Calculated properties

According to DFT (r2SCAN), Ca₂Ag₁₂Al₅ [R-3m] has a field gradient Vzz (Ca) of 1.24 ×10²¹ V/m², a field gradient's asymmetry (Ca) of 0.00, a quadrupole coupling size (Ca) of 1.22 MHz and a highest NQR line (Ca) of 0.262 MHz.
According to DFT (r2SCAN), Ba12AgAu6 [Im-3] has a magnetic moment of 0.03 μB/atom.
At the DFT (PBEsol) level, B4P3Sb [P3m1] (remark: without LO-TO splitting) shows a highest zone-center phonon of 790 cm-1.
According to DFT (r2SCAN), EuPtAs [I41md] (remark: metallic, and in good metals electrons carry most of the heat) has a bulk over shear modulus of 2.67, a longitudinal sound speed of 3.71 km/s, a transverse sound speed of 1.85 km/s, a mean sound speed of 2.08 km/s, a Debye temperature of 220 K and a minimum lattice thermal conductivity of 0.52 W/(m K).